Compound  Symmetry  Theory  Result
orthorhombic Br2Ca  -  DFT (LDA)  unit cell volume (Z = 2) 180.2 Å³; volume per atom 30.04 Å³
trigonal BiINb  P3m1  PBE+D3(BJ)  unit-cell volume (Z = 1) 80.13 Å³
orthorhombic Ca2GePd2  Cmce  r2SCAN+rVV10  volume of the conventional unit cell 421.2 Å³; number of formula units Z 4
tetragonal CoMnSi2Zr  I-4m2  DFT (PBEsol)  unit cell volume 136.0 Å³; number of formula units Z 2; volume per atom 13.60 Å³
orthorhombic GePdPtSi  Pmn21  DFT (PBEsol)  unit cell volume 122.8 Å³; number of atoms in the cell 8
IrAl2  P4/mmm  PW91  conventional cell volume 51.94 Å³; number of atoms in the cell 3; volume per atom 17.31 Å³
L10 CuNi  -  CHGNet 0.3.0 (machine-learned potential)  unit cell volume 22.47 Å³; number of formula units Z 1
cubic Ir7La  Fm-3m  DFT (r2SCAN)  volume of the unit cell 501.4 Å³; number of atoms in the cell 32